Task: estimate the r2SCAN result for strontium gallate (SrGa₂O₄) (#14) (for T = 300 K).
Answer: median free path (heat carriers) 16 nm, median speed (heat carriers) 2.4 km/s and median lifetime (heat carriers) 6.7 ps

Task: estimate the r²SCAN+rVV10 result for the (11-20) surface of LiRaFeF6 (P312) (8.0 Å film) (remark: doubtful: it includes the strain energy of another functional's geometry).
Answer: surface energy 0.7 J/m2

Task: estimate the r²SCAN+U result for BaMnSi3O9 (P-6c2).
Answer: quadrupole coupling size (Mn) 1.82 MHz, highest NQR line (Mn) 0.546 MHz, field gradient Vzz (Si) 3.10 ×10²¹ V/m² and field gradient's asymmetry (Si) 0.50

Task: estimate the r²SCAN+rVV10 with HSE06 band edges result for a substitutional Li impurity at the Zn site in ZnIn₂TeSe₃ (#1) (remark: further charges may be stable).
Answer: zero phonon line (electron capture at charge 0) 1.46 eV